First-principles data

r2SCAN gives Zn15Ru2La2 in R-3m an elastic constant C11 of 179 GPa, an elastic constant C12 of 58.2 GPa, an elastic constant C13 of 66.2 GPa, an elastic constant C33 of 145 GPa, an elastic constant C44 of 48.4 GPa and an elastic constant C14 of -2.7 GPa.